First-principles data

We ran r2SCAN on SrPtH₃ [I4/mcm] and found that its conventional cell volume (20 atoms) is 235.2 Å³ and its volume per atom is 11.76 Å³.

We ran r2SCAN+rVV10 on Tl₂Ba₃Se₄ [P3̄m1] and found that its conventional cell volume is 310.6 Å³ and its number of atoms in the cell is 9.